{"formula": "amorphous HfSiO4", "case": "interstitial Al, mean over sites", "xc": "DFT (r2SCAN)", "remark": "the same calculation in HSE06 failed its lab check; a learned potential made the glass", "transition level above valence band (+3/+2) [eV]": 3.06, "transition level above valence band (+2/+1) [eV]": 2.77, "transition level above valence band (+3/+1) [eV]": 2.92}
{"formula": "monoclinic AlGa3N4", "sg": "Pm", "case": "nitrogen antisite on the aluminum site (N_{Al})", "xc": "hybrid DFT (HSE06)", "transition level above valence band (-1/-2) [eV]": 3.51, "transition level below conduction band (-1/-2) [eV]": 0.21}
{"formula": "pseudobrookite MgO5Ti2", "case": "niobium substituting for titanium (Nb_{Ti})", "xc": "r2SCAN with HSE06 band edges", "remark": "further charges may be stable", "transition level above valence band (+1/0) [eV]": 4.04}
{"formula": "trigonal BaGe4O9", "sg": "P321", "case": "oxygen vacancy (V_{O}), at (x, y, z) = (0.25, 0.51, 0.33), Wyckoff 6g", "xc": "hybrid DFT (HSE06)", "remark": "further charges may be stable; The perfect crystal gains by a distortion that a defect or a carrier set off in another calculation, so it is probably unstable at 0 K, and these numbers are for the undistorted form", "transition level above valence band (+2/0) [eV]": 2.86, "transition level below conduction band (+2/0) [eV]": 2.40}
{"formula": "triclinic C8H14ClGaN6S2", "sg": "P-1", "case": "hydrogen vacancy (V_{H}), on the 2i (0.22, 0.23, 0.76) site", "xc": "hybrid DFT (HSE06)", "transition level above valence band (0/-1) [eV]": 1.93, "transition level below conduction band (0/-1) [eV]": 0.34}
{"formula": "cubic Cu2O", "sg": "Pn-3m", "case": "hydrogen in an interstitial position (H_{i})", "xc": "DFT (r2SCAN)", "transition level above valence band (+1/0) [eV]": 0.11}
{"formula": "CuPt-ordered AsGa2P", "sg": "R3m", "case": "interstitial arsenic (As_{i})", "xc": "r2SCAN with HSE06 band edges", "transition level above valence band (+1/0) [eV]": 0.84, "transition level below conduction band (+1/0) [eV]": 1.01, "transition level above valence band (0/-1) [eV]": 1.02, "transition level below conduction band (0/-1) [eV]": 0.83}
{"formula": "tetragonal S4SeZn5", "sg": "I-4m2", "case": "interstitial selenium (Se_{i})", "xc": "r2SCAN with HSE06 band edges", "transition level above valence band (+2/+1) [eV]": 0.47, "transition level below conduction band (+2/+1) [eV]": 2.57, "transition level above valence band (+1/0) [eV]": 0.78, "transition level below conduction band (+1/0) [eV]": 2.26}